Simulation summary

formula; symmetry; functional; isochoric specific heat at 298 K [J/(g K)]
triclinic ZnGa₂TeSe₃; P1; r²SCAN+rVV10; 0.291
tetragonal Mg₂VF₆; P4₂/mnm; r²SCAN+U; 0.856
La2TeS2; Immm; r²SCAN+rVV10; 0.252
tetragonal Ba₃Sn₂O₇; I4/mmm; DFT-r2SCAN; 0.330